DFT results

orthorhombic YbMgGe (space group Pnma, orthorhombic) | r²SCAN, harmonic, at constant volume | harmonic heat capacity at 298 K by r2SCAN: 71.1 J/(mol K)
tetragonal CaNi2As2 (space group I4/mmm, tetragonal) | PET-OMAD-S (machine-learned potential) | lowest optical phonon at the zone centre (negative if imaginary): 39.90 cm⁻¹ | mean linear thermal expansion coefficient at 300 K: 20.64 10⁻⁶/K | mean Grüneisen parameter at 300 K: 2.363 | heat capacity at constant pressure at 300 K: 122.50 J/(mol K) | entropy at 298.15 K: 176.20 J/(mol K)
AlGaSb2 (space group P-4m2) | PBEsol | mean linear thermal expansion coefficient at 300 K: 5.182 10⁻⁶/K | mean Grüneisen parameter at 300 K: 0.618 | heat capacity at constant pressure at 300 K: 93.40 J/(mol K) | entropy at 298.15 K: 144.00 J/(mol K)
rock-salt SrTe (space group Fm-3m) | PBE | mean linear thermal expansion coefficient at 300 K: 16.56 10⁻⁶/K | mean Grüneisen parameter at 300 K: 1.500 | heat capacity at constant pressure at 300 K: 50.12 J/(mol K) | entropy at 298.15 K: 94.08 J/(mol K)
tetragonal WReAl (space group P4/nmm, tetragonal) | r²SCAN, quasi-harmonic to first order, at constant pressure, with the electrons' part, if any | heat capacity at constant pressure at 300 K by r2SCAN: 68.7 J/(mol K)
CdGeN2 (space group R-3m) | LDA | lowest optical phonon at the zone centre (negative if imaginary): 84.98 cm⁻¹ | mean linear thermal expansion coefficient at 300 K: 10.22 10⁻⁶/K | thermal expansion coefficient across the c axis at 300 K: 9.899 10⁻⁶/K | thermal expansion coefficient along the c axis at 300 K: 10.87 10⁻⁶/K | mean Grüneisen parameter at 300 K: 2.027 | heat capacity at constant pressure at 300 K: 81.28 J/(mol K)
tetragonal MgZnO2 (space group P4/mmm, tetragonal) | PBEsol | mean linear thermal expansion coefficient at 300 K: 12.04 10⁻⁶/K | mean Grüneisen parameter at 300 K: 1.796 | heat capacity at constant pressure at 300 K: 82.28 J/(mol K) | entropy at 298.15 K: 75.04 J/(mol K)
tetragonal BePd2 (space group I4/mmm, tetragonal) | PET-OMAD-S (machine-learned potential) | lowest optical phonon at the zone centre (negative if imaginary): 102.6 cm⁻¹ | mean linear thermal expansion coefficient at 300 K: 11.79 10⁻⁶/K | thermal expansion coefficient across the c axis at 300 K: 10.82 10⁻⁶/K | thermal expansion coefficient along the c axis at 300 K: 13.72 10⁻⁶/K | mean Grüneisen parameter at 300 K: 2.150 | heat capacity at constant pressure at 300 K: 67.65 J/(mol K)
cubic Cu3AgI4 (space group P-43m, cubic) | PBEsol | mean linear thermal expansion coefficient at 300 K: 12.59 10⁻⁶/K | mean Grüneisen parameter at 300 K: 1.170 | heat capacity at constant pressure at 300 K: 197.60 J/(mol K) | entropy at 298.15 K: 374.96 J/(mol K)
trigonal AgAl (space group P-3m1, trigonal) | PET-OMAD-S (machine-learned potential) | entropy at 298.15 K: 71.46 J/(mol K)
hexagonal ScPtSi (space group P-62m, hexagonal) | a learned potential, harmonic, on a structure that the potential relaxed and DFT didn't | ratio of the lowest phonon gap's upper edge to its lower (1 if there is no gap) by a learned potential: 1.07 | zero-point energy by a learned potential: 40.6 meV per atom | vibrational entropy at 298 K by a learned potential: 86.4 J/(mol K)
YZn4Al4P8 (space group P-3m1) | a learned potential, quasi-harmonic to first order, at constant pressure, on a structure that the potential relaxed and DFT didn't | heat capacity at constant pressure at 300 K by a learned potential: 371 J/(mol K)
hexagonal RbYTe2 (space group P63/mmc, hexagonal), element: Rb | a learned potential, harmonic, at constant volume, on a structure that the potential relaxed and DFT didn't | harmonic heat capacity at 298 K by a learned potential: 97.6 J/(mol K)
orthorhombic Ca2Pd4GeAs (space group Pmn21, orthorhombic) | PBEsol, quasi-harmonic to first order, at constant pressure | heat capacity at constant pressure at 300 K by PBEsol: 197.6 J/(mol K)
Pt, under 10 GPa pressure | PET-OMAD-S (machine-learned potential) | mean linear thermal expansion coefficient at 300 K: 8.013 10⁻⁶/K | mean Grüneisen parameter at 300 K: 2.763 | heat capacity at constant pressure at 300 K: 24.50 J/(mol K) | entropy at 298.15 K: 38.17 J/(mol K) [measured: Pt (Fm-3m) at ambient pressure: Grüneisen parameter = 2.63, standard entropy = 41.63 J/(mol K) (298.15 K); Pt (face-centered cubic, Fm-3m) at ambient pressure: linear thermal expansion coefficient = 9 10⁻⁶/K; Pt (fcc, Fm-3m) at ambient pressure: heat capacity = 26.1 J/(mol K) (293 K)]
Zr5BSb3 (space group P63/mcm) | a learned potential, quasi-harmonic to first order, at constant pressure, on a structure that the potential relaxed and DFT didn't | heat capacity at constant pressure at 300 K by a learned potential: 207.9 J/(mol K)